Calculations on β-tin-type InSb with DFT (r2SCAN) yield a volume of the unit cell of 110.3 Å³, a number of atoms in the cell of 4 and a volume per atom of 27.58 Å³.
With DFT-PBEsol, we obtain for ReMoO6 (Pmm2) a unit cell volume (Z = 1) of 108.1 Å³ and a volume per atom of 13.51 Å³.
With hybrid DFT (HSE06), we obtain for Pb2HfSrO6 (F-43m) a cell volume (Z = 4) of 578.4 Å³.
With r2SCAN+rVV10, we obtain for PdSnIrSbS2 (Pca21) a unit cell volume of 453.4 Å³ and a number of formula units Z of 4.
With SevenNet-l3i5 (machine-learned potential), we obtain for Ca2HfBiO6 (R3) a volume of the unit cell (hexagonal axes) of 429.7 Å³, a number of atoms in the cell of 30 and a volume per atom of 14.32 Å³.
Calculations on AgW3Ta (Cm) with PET-OMAD-S (machine-learned potential) yield a conventional cell volume (10 atoms) of 161.7 Å³.
Calculations on NiTiGeSi (Pm) with DFT-PBE yield a cell volume of 116.4 Å³, a number of atoms in the cell of 8 and a volume per atom of 14.55 Å³.
Calculations on SnRu (P63/mmc) with DFT-PBEsol yield a volume of the conventional unit cell (Z = 2) of 77.02 Å³ and a volume per atom of 19.25 Å³.
Calculations on Pd9Rh26Nb9 (Cm) with DFT-PBEsol yield a volume of the unit cell (88 atoms) of 1258 Å³.
With vdW-DF2, we obtain for GaAl3N2P2 (P3m1) a conventional cell volume of 131.4 Å³ and a number of formula units Z of 1.
Calculations on GaAlSb2 (Pmn21) with DFT-PBEsol yield a unit cell volume of 230.6 Å³, a number of formula units Z of 2 and a volume per atom of 28.82 Å³.
Calculations on GaInSc2O6 (R3) with DFT (r2SCAN) yield a unit-cell volume (hexagonal axes) of 344.4 Å³, a number of atoms in the cell of 30 and a volume per atom of 11.48 Å³.
With DFT (r2SCAN), we obtain for Ta2K2O5 (P42/mmc) a cell volume (36 atoms) of 507.2 Å³.
Calculations on KLi3H8N4 (I-4) with DFT-PBEsol yield a cell volume (32 atoms) of 331.3 Å³.
Calculations on cubic ScN with DFT (LDA) yield a cell volume V (Z = 4) of 86.45 Å³.
With DFT (r2SCAN), we obtain for Ga5ZnSc2 (Pbam) a unit cell volume (16 atoms) of 265.8 Å³.